First-principles data

Co3PtAl4 (R3) by PBEsol => excess enthalpy over a mechanical mixture of P213 PtAl and P213 CoAl 14.21 meV per atom, νH 0.303, longitudinal acoustic velocity (polycrystalline average) 5.950 km/s, shear sound speed (polycrystalline) 3.162 km/s, Debye temperature ΘD from the average sound velocity 453.3 K